{"compound": "Sn4SeTe3", "space_group": "P4/mmm", "method": "DFT-PBEsol", "unit cell volume [Å³]": 239.8, "number of atoms in the cell": 8}
{"compound": "AgCuIn intermetallic", "space_group": "I4mm", "method": "MACE-MPA-0 (machine-learned potential)", "unit cell volume (Z = 2) [Å³]": 104.5}
{"compound": "thallium copper telluride TlCu3Te3", "space_group": "R-3", "method": "r2SCAN+rVV10", "unit cell volume (hexagonal axes) [Å³]": 1075, "number of formula units Z": 6}
{"compound": "double perovskite Ba2EuSbO6", "method": "RPBE", "unit cell volume [Å³]": 653.2, "number of atoms in the cell": 40}
{"compound": "CaMg2P2O8", "space_group": "P-3", "method": "optPBE-vdW", "unit cell volume (13 atoms) [Å³]": 178.5, "volume per atom [Å³]": 13.73}
{"compound": "AlTa2W5", "space_group": "Pm", "method": "MACE-MPA-0 (machine-learned potential)", "unit cell volume [Å³]": 130.6, "number of atoms in the cell": 8, "volume per atom [Å³]": 16.32}
{"compound": "α-ZrNI", "method": "HSE06+D3", "unit cell volume [Å³]": 147.8, "number of formula units Z": 2}